First-principles data

[r2SCAN] Ti5Rh6Sn (#71): plasma energy = 2.98 eV, vF,rms = 3.19 ×10⁵ m/s, resistivity–mean free path product (ρλ) = 19.9 ×10⁻¹⁶ Ω m², minimum plasma energy ħω_p = 1.29 eV, maximum Drude plasma frequency = 4.54 eV, resistivity–mean free path product along the best axis = 9.96 ×10⁻¹⁶ Ω m²
[r²SCAN+rVV10] C10H12I4N2Pb (#14): zz component of the N electric-field-gradient tensor in its principal axis system = 2.04 ×10²¹ V/m², EFG asymmetry (N) = 0.23, magnitude of CQ(N) = 1.01 MHz, highest nuclear quadrupole resonance frequency of nitrogen = 0.815 MHz, zz component of the Pb electric-field-gradient tensor in its principal axis system = -17.2 ×10²¹ V/m², EFG asymmetry (Pb) = 0.18
[r²SCAN with HSE06 band edges] wurtzite indium(III) nitride (#186), In-on-N antisite (In_N), host decomposition products as atomic reservoirs (remark: further charges may be stable): defect formation energy of the +1 charge state for EF at the valence band edge = 2.33 eV, defect formation energy of the 0 charge state for EF at the valence band edge = 3.00 eV
[r²SCAN+rVV10] SnP2Se6 (#146): number of electrons in occupied 5s states per Sn atom = 1.3, Sn 5s-band center vs. VBM (occupied states) = -7.67 eV, number of electrons in occupied 5p states per Sn atom = 2.1, number of electrons in occupied 3p states per P atom = 3.0, number of electrons in occupied 4p states per Se atom = 4.3, Se 4p-band center vs. VBM (occupied states) = -2.34 eV